Computed values

| compound | symmetry | system | functional | remark | result |
|---|---|---|---|---|---|
| PtPbF6 | R-3m | - | DFT (r2SCAN) | - | volume per atom 13.6 Å³ per atom |
| BaTi4O6 | Pmm2 | - | hybrid DFT (HSE06) | - | calculated minimum vertical gap between the valence and conduction bands 0.63 eV |
| C16H20FNO2 | P1 | - | r2SCAN+rVV10 | - | E above hull 181 meV atom⁻¹; atomisation energy per atom 4.76 eV atom⁻¹; density 1.37 g/cc |
| ZnRuNiTa | I-4m2 | - | DFT (r2SCAN) | - | L* (CIELAB colour) 80; color coordinate a* -2; CIELAB b* 1; metric chroma C*_ab 3 |
| Cu3TeS3F | R3m | - | sX-LDA | doubtful | effective mass of electrons 0.36 m₀ |
| PtU2C2 | I4/mmm | - | DFT (r2SCAN) | - | imaginary part of the interband dielectric function at 0.5 eV 42; imaginary part of the interband dielectric function at 0.75 eV 28; imaginary part of the interband dielectric function at 1 eV 25; imaginary part of the interband dielectric function at 1.25 eV 19; imaginary part of the interband dielectric function at 1.5 eV 14; imaginary part of the interband dielectric function at 2 eV 15 |
| In2S | P21/m | - | HSEsol | - | volume per atom 23.7 Å³ per atom |
| LaAlGe2O7 | P21/c | - | DFT (r2SCAN) | - | effective mass of electrons 0.44 m₀ |
| CuNi9Nb2 | P4/mmm | - | DFT (r2SCAN) | - | m(Cu) 0.05 μ_B |
| B7N2P3As2 | R3m | - | DFT (r2SCAN) | - | a 3.119 Å; lattice parameter c 53.19 Å; density 3.852 g/cc; average nearest-neighbor distance ⟨d_NN⟩ 1.828 Å |
| AcTiTaO6 | C2 | - | DFT (r2SCAN) | - | hole mass along an axis tilted 3° from [10−1] 2.5 m₀; m_h* (22° from c*) 4.0 m₀; hole effective mass along b 4.5 m₀ |
| L12 PdCu3 | Pm-3m | on the r2SCAN structure | RPA | - | cohesive energy per atom 3.47 eV atom⁻¹ |
| IrPtBaO6 | P312 | - | DFT (r2SCAN) | - | E above hull 17 meV atom⁻¹; atomisation energy per atom 4.85 eV atom⁻¹; density 7.47 g/cc; formation energy per atom including spin-orbit coupling -1.333 eV atom⁻¹ |
| PbBaBr2F2 | P4mm | - | DFT (r2SCAN) | - | E above hull 15 meV atom⁻¹; atomisation energy per atom 4.18 eV atom⁻¹; density 6.29 g/cc; formation energy per atom including spin-orbit coupling -2.574 eV atom⁻¹ |
| BiZnBa2Sb | Cmc21 | electron carriers | HSE06 + spin-orbit coupling | - | max. power factor/τ (Seebeck magnitude ≥ 100 μV/K, T = 300 K) 1.1 ×10¹⁰ W/(m K² s); max. power factor/τ (Seebeck magnitude ≥ 100 μV/K, T = 600 K) 8.9 ×10¹⁰ W/(m K² s) |
| In4Ba3O9 | R32 | (10-11) surface, 2 O termination above Ba, from the bulk band edges | DFT (r2SCAN) | - | VBM depth below vacuum 5.15 eV |